Simulation summary

| compound | space group | functional | result |
|---|---|---|---|
| tetragonal Cs2OsCl4F2 | #139 | r2SCAN+rVV10 | volume of the unit cell (18 atoms) 490.1 Å³ |
| tetragonal ZrNbV2Ge2 | #99 | HSE06 | volume of the unit cell 95.12 Å³; number of formula units Z 1 |
| orthorhombic LiScSiO4 | #62 | r2SCAN | volume of the unit cell (Z = 4) 298.8 Å³; volume per atom 10.67 Å³ |
| rhombohedral TiHfCN | #160 | PBE | volume of the unit cell (hexagonal axes) 133.0 Å³; number of formula units Z 3 |
| trigonal ScCuSe2 | #164 | MACE-MPA-0 (machine-learned potential) | volume of the unit cell 78.83 Å³; number of atoms in the cell 4 |
| TaNbS5 | Pm | r2SCAN | volume of the unit cell (7 atoms) 172.3 Å³ |
| Sn3Ge3Si4 | Imm2 | GFN1-xTB (tight binding) | volume of the unit cell 510.9 Å³; number of formula units Z 2 |
| tetragonal SnPb2Ge3 | #119 | WC | volume of the unit cell 375.2 Å³; number of formula units Z 2 |
| orthorhombic CsCr2F6 | #74 | r2SCAN+U | volume of the unit cell 578.5 Å³; number of atoms in the cell 36; volume per atom 16.07 Å³ |
| Al | - | rSCAN | volume of the unit cell (4 atoms) 64.01 Å³ |
| monoclinic Li4O | #11 | r2SCAN | volume of the unit cell 547.6 Å³; number of atoms in the cell 40 |
| cubic PrB6 | #221 | SCAN | volume of the unit cell 70.42 Å³; number of formula units Z 1 |
| rock-salt SnS | Fm-3m | r2SCAN | volume of the unit cell 195.5 Å³; number of atoms in the cell 8 |
| hexagonal ScZn2Se3F | #187 | PBEsol | volume of the unit cell 120.1 Å³; number of formula units Z 1; volume per atom 17.16 Å³ |
| orthorhombic NaCaAsO4 | #62 | r2SCAN | volume of the unit cell (28 atoms) 397.9 Å³ |
| orthorhombic Mo3CrC4 | #44 | r2SCAN | volume of the unit cell (16 atoms) 158.4 Å³ |
| hexagonal Ru2TiGe | #194 | r2SCAN+rVV10 | volume of the unit cell (Z = 2) 120.4 Å³ |
| MnCrOF2 | P2/m | r2SCAN+U | volume of the unit cell (Z = 4) 241.8 Å³ |
| tetragonal Tb2FeGa8 | #123 | r2SCAN | volume of the unit cell (Z = 1) 198.3 Å³; volume per atom 18.03 Å³ |
| cubic BaSrIr | #216 | PBE | volume of the unit cell (Z = 4) 402.4 Å³ |
| NaLiSc2O4 | Imma | r2SCAN | volume of the unit cell 349.4 Å³; number of formula units Z 4 |
| monoclinic Ga2Al3Se8 | #12 | LDA | volume of the unit cell 555.3 Å³; number of atoms in the cell 26 |
| trigonal In2AlAs3 | #156 | SevenNet-0 (machine-learned potential) | volume of the unit cell (Z = 1) 165.3 Å³ |
| cubic NaLiSeO4 | #216 | HSE06 | volume of the unit cell 512.5 Å³; number of atoms in the cell 28 |
| orthorhombic FeVO4 | #65 | LDA | volume of the unit cell 106.5 Å³; number of formula units Z 2 |
| monoclinic LaPI | #14 | r2SCAN+rVV10 | volume of the unit cell (Z = 4) 364.4 Å³ |
| orthorhombic InSbO4 | #65 | r2SCAN | volume of the unit cell 147.7 Å³; number of formula units Z 2 |
| orthorhombic U8TiMo2Ru | #47 | LDA | volume of the unit cell 204.6 Å³; number of atoms in the cell 12 |
| orthorhombic Bi2SeS2 | #62 | vdW-DF-cx | volume of the unit cell (Z = 4) 507.2 Å³; volume per atom 25.36 Å³ |
| monoclinic KNaYScTe4 | #10 | r2SCAN | volume of the unit cell (8 atoms) 261.8 Å³ |
| double perovskite La2NiTiO6 | - | r2SCAN+U | volume of the unit cell 243.6 Å³; number of formula units Z 2 |
| trigonal TaWSSe3 | #164 | HSE06+D3(BJ) | volume of the unit cell 230.1 Å³; number of formula units Z 2 |